Simulation summary

With DFT (PBEsol), we obtain for orthorhombic Gd2Co2Al (space group Immm) a current-weighted electron mean free path at 300 K of 3.0 nm and a current spin polarization (majority spin positive) of -8 %.
With r²SCAN+rVV10, we obtain for Nb4MoSe9S (space group R3m) a C11 of 158 GPa, a C12 of 54.2 GPa, a C13 of 11.0 GPa, a C33 of 46.1 GPa, a C44 of 12.3 GPa and a C14 of -3.1 GPa.
Calculations on triclinic Ba4Li3AgHf2S10 (space group P1) with r2SCAN meta-GGA yield an electron effective mass of 0.50 m₀.
Calculations on cubic TlZnF3 (space group Pm-3m) with DFT-LDA yield an isotropic shear modulus μ (Hill approximation) of 37.48 GPa, a Young's modulus (Voigt–Reuss–Hill average) of 99.81 GPa, an elastic stiffness coefficient c11 of 153.3 GPa, an elastic stiffness coefficient c12 of 71.61 GPa and an elastic stiffness coefficient c44 of 35.38 GPa.